| crystal | space group | case | method | remark | result | lab value |
|---|---|---|---|---|---|---|
| Lu2O5Zr | Cmcm | Zr_i defect, under the most favorable growth conditions for the defect | r²SCAN with HSE06 band edges | further charges may be stable | formation energy with Fermi level at valence band top (charge +3) -9.71 eV; formation energy with Fermi level at valence band top (charge +2) -5.69 eV; formation energy with Fermi level at valence band top (charge +1) -1.73 eV; formation energy with Fermi level at valence band top (charge 0) 3.02 eV; formation energy with Fermi level at valence band top (charge -1) 8.31 eV | - |
| lead orthoarsenate (Pb3(AsO4)2) | P2_1/c | - | Boltzmann equation in r²SCAN+rVV10 | - | mean width of the phonons, as a share of their frequency, at 300 K by the Boltzmann equation in r2SCAN 16.80 % | - |
| MnFeI6 | C2/m | - | HSE06 hybrid DFT | - | theoretical band gap 0.00 eV | - |
| GaIn3La2 | Fmmm | - | r2SCAN meta-GGA | - | volume 28.3 Å³ per atom | - |
| La5CuAg4 | P4/mmm | (215) surface | r2SCAN meta-GGA | - | work function 2.85 eV | - |
| S4Sc3 | C2/m | - | SevenNet-l3i5 (machine-learned potential) | - | volume 20.5 Å³ per atom | - |
| Ba2In6Sn | P-3m1 | - | r2SCAN meta-GGA | - | quadrupole coupling size (In) 168 MHz; highest NQR line (In) 26.9 MHz; field gradient Vzz (Sn) -2.06 ×10²¹ V/m²; field gradient's asymmetry (Sn) 0.00 | - |
| Ac2CdO8Os | P-1 | - | r2SCAN meta-GGA | - | energy above hull 29 meV/atom; cohesive energy 5.41 eV/atom; density 8.50 g/cm³; formation energy with spin-orbit coupling -2.160 eV/atom | - |
| interface between crystalline Zr3TaN4 and Al2O3 | - | - | r²SCAN with HSE06 band edges | a learned potential made the glass; doubtful | hole barrier 3.34 eV | - |
| CoFe6 | R-3m | at the lattice parameters of CoCu6 | r2SCAN meta-GGA | - | density of states within about 0.2 eV of the Fermi level 0.797 states/eV per atom; spin polarisation near the Fermi level -68.31 %; largest spin moment on one atom 2.762 μB | - |
| CaZnSbF | P4/nmm | - | r2SCAN meta-GGA | - | nearest neighbours (Ca–F) 2.39 Å; nearest neighbours (Zn–Sb) 2.71 Å | - |
| non-crystalline zinc-tin-oxygen (20 at.% Zn, 20 at.% Sn and 60 at.% O) | - | - | HSE06 hybrid DFT | a learned potential made the glass | theoretical gap with tail states 2.50 eV | - |
| SrRh2Ga2 | Fddd | holes | HSE06+SOC | - | Seebeck coefficient at 300 K (doping 1e+18 per cm³) -52 μV/K; Seebeck coefficient at 300 K (doping 1e+19 per cm³) 102 μV/K; Seebeck coefficient at 300 K (doping 1e+20 per cm³) 99 μV/K; Seebeck coefficient at 300 K (doping 1e+21 per cm³) 74 μV/K | - |
| Al2Cr3NiS8 | R3m | - | r2SCAN meta-GGA | - | nearest neighbours (Ni–S) 2.22 Å; nearest neighbours (Al–S) 2.28 Å; nearest neighbours (Cr–S) 2.37 Å | - |
| AlCa4In | C2/c | - | r2SCAN meta-GGA | - | unscreened plasma energy of free electrons 2.49 eV; least unscreened plasma energy over polarisations 0.70 eV; lowest plasmon 10.35 eV; plasmonic quality −ε1/ε2 at 633 nm 0.89; sunlight absorbed by an opaque piece 36 %; daylight through a 10 nm film 42 % | - |
| Si→Sn substitution at the Ti5Si3(10-11)/Si(001) junction interface | - | 1.69×10¹⁴ cm⁻² | r2SCAN meta-GGA | another sort of site lies lower; the contact is strongly strained; an idealized interface; this method failed its lab check | segregation energy (from the interior of Si) -0.42 eV; segregation energy (from the interior of Ti5Si3) -1.38 eV; partition energy (inside Ti5Si3 less inside Si) 0.97 eV | - |
| Cu7Si | Fm-3m | - | GFN1-xTB (tight binding) | - | lowest optical phonon at the zone centre (negative if imaginary) 42.64 cm⁻¹ | - |
| cubic trizinc dinitride | - | - | r2SCAN meta-GGA | - | energy above hull 0.0 meV/atom; cohesive energy 2.83 eV/atom; density 6.49 g/cm³ | density 6.4 g/cm³ (cubic, calculated from crystal structure) |
| wurtzite zinc telluride | - | +2% [11-20] uniaxial strain | LDA (VWN) | - | mean electron effective mass 0.07 electron masses | unstrained ZnTe (F-43m): electron mass 0.12 m_e (weighted average over directions) |
| BePtSe3 | P3m1 | - | r²SCAN+rVV10 | - | formation energy -0.63 eV per atom | - |
| chalcopyrite zinc tin diphosphide | I-42d | - | r²SCAN+rVV10 | - | formation energy -0.27 eV per atom | formation enthalpy -86.6 kJ/mol |
| strontium monoaluminate (SrAl2O4) | P6_3 | - | r2SCAN meta-GGA | - | net magnetic moment 0.00 μB per atom | - |
| O6RhRuSr | P312 | evaluated at temperature T = 300 K | r2SCAN meta-GGA | - | median speed (heat carriers along the worst direction) 1.7 km/s; median lifetime (heat carriers along the worst direction) 9.6 ps | - |
| BiBr6K2Na | P2_1/c | - | r²SCAN shifted to the HSE06 gap+SOC | - | refractive index at long wavelengths 1.97; electronic permittivity 3.88; refractive index at 589 nm 2.09; birefringence at long wavelengths 0.010; birefringence at 589 nm 0.010; Abbe number 9.4 | - |
| Au6Ba2CuSi | R-3m | - | r2SCAN meta-GGA | - | mean Bader charge (Ba) 1.40 e; mean Bader charge (Cu) 0.21 e; mean Bader charge (Au) -0.70 e; mean Bader charge (Si) 1.17 e | - |
| La2Pd4CuSb3 | P-4m2 | 121Sb Mössbauer spectrum | r2SCAN meta-GGA | - | mean isomer shift against InSb 1.86 mm/s | - |
| La4Ir2Ge | I-42d | - | r2SCAN meta-GGA | - | states at the Fermi level per eV per atom of its element (La 5d) 0.89; states at the Fermi level per eV per atom of its element (La 4f) 0.086; states at the Fermi level per eV per atom of its element (Ir 5d) 0.22; states at the Fermi level per eV per atom of its element (Ge 4s) 0.025; states at the Fermi level per eV per atom of its element (Ge 4p) 0.45 | - |
| non-crystalline Ga–Ge–Se (13 at.% Ga, 25 at.% Ge and 62 at.% Se) | - | - | r²SCAN+rVV10 | a learned potential made the glass | mean Born charge (Ga) 2.41 e; mean Born charge (Ge) 2.38 e; mean Born charge (Se) -1.45 e | - |
| Al2C2CrTa3 | P3m1 | - | SevenNet-l3i5 (machine-learned potential) | without LO-TO splitting | highest zone-center phonon frequency 642 cm⁻¹ | - |
| AlCuSSe | I2_12_12_1 | n-type carriers | r²SCAN+SOC | - | Seebeck coefficient at 600 K (doping 1e+18 per cm³) -410 μV/K; Seebeck coefficient at 600 K (doping 1e+19 per cm³) -224 μV/K; Seebeck coefficient at 600 K (doping 1e+20 per cm³) -106 μV/K | - |
| Ca3Ni3Zn | Cmcm | - | r2SCAN meta-GGA | - | interband ε2 (3 eV) 10; interband ε2 (5 eV) 2.9 | - |
| Cd2S2SeSn | I4mm | biaxial ε∥ = -0.75%, (110) plane | SevenNet-0 (machine-learned potential) | doubtful: it relaxed to a cell whose proportions differ from the given one's by over 8% | volume 23.9 Å³ per atom | - |